DFT results

At the r²SCAN+U level, Ra₃Nb₂VO₉ (P3̄m1) shows an electron band mass of 1.10 m₀.
According to r²SCAN+rVV10, Cd₂GeS₄ (I4̄2m) has an electron band mass of 0.26 m₀.
At the r²SCAN+D3(BJ) level, Na2AgAsS4 (I-4) shows an electron band mass of 1.07 m₀.
According to r2SCAN, Cu₄CoGe₂S₇ (C2) has an electron band mass of 2.10 m₀.
According to r²SCAN+D4, C₁₂H₆N₂O₂S (P2₁/c) (at 6 GPa) has an electron band mass of 3.30 m₀.
At the PBEsol level, Li₂TlPBr₆ (R3̄) shows an electron band mass of 0.57 m₀.
At the r2SCAN level, BaLaCuCmO5 (Cmmm) shows an electron band mass of 7.70 m₀.
At the PBEsol level, Li₂CdGeSe₂Te₂ (C2) shows an electron band mass of 0.15 m₀.
At the r²SCAN+rVV10 level, C₁₂H₉ClN₂O₂Ru (P1̄) shows an electron band mass of 6.20 m₀.
At the r2SCAN level, Ga3AlBP5 (R3m) shows an electron band mass of 0.22 m₀.
At the r²SCAN+D3(BJ)-ATM level, BaMgOS (P6₃mc) shows an electron band mass of 0.32 m₀.
At the r²SCAN+U level, 6H-RbNiF₃ shows an electron band mass of 6.20 m₀.
At the LDA level, GaAlSb2 (Cm) shows an electron band mass of 0.04 m₀.
At the r2SCAN level, BaMg(SO₄)₂ (R3̄) shows an electron band mass of 0.51 m₀.
According to PBEsol, LaHfNO₂ (Pmma) has an electron band mass of 0.51 m₀.
According to rev-vdW-DF2, In₂AlTeSe₂ (Cm) (-3% biaxial strain in the (001) plane, other dimensions held) (remark: doubtful) has an electron band mass of 0.31 m₀.
According to r²SCAN+rVV10, UCl₃·6H₂O (P2/c) has an electron band mass of 0.63 m₀.
At the r²SCAN+rVV10 level, CsRb₂LiO₂ (Pnnm) shows an electron band mass of 0.40 m₀.
According to r²SCAN+U+rVV10, Co₂MnO₆ (P1̄) has an electron band mass of 6.00 m₀.
According to r²SCAN+rVV10, C₆H₆BiCl₄N₃ (P1̄) has an electron band mass of 8.10 m₀.
According to r²SCAN+rVV10, Sr₆Br₇Cl₅ (Amm2) has an electron band mass of 0.42 m₀.
According to PBEsol, CuAg₃Zn₂Si₂S₈ (P1) (+2% uniaxial strain along [010], other dimensions held) has an electron band mass of 0.19 m₀.
At the r²SCAN+rVV10 level, K₂BeTe₂ (Ibam) shows an electron band mass of 0.75 m₀.
According to r2SCAN, Bi₃SbO₇ (P1̄) has an electron band mass of 0.86 m₀.